DFT results

## CdP2H (C222_1, #20)
r2SCAN meta-GGA results
magnetic moment: 0.00 μB/formula unit

## Cu2AsPS2 (P3_1, #144)
r2SCAN meta-GGA results
magnetic moment: 0.00 μB/formula unit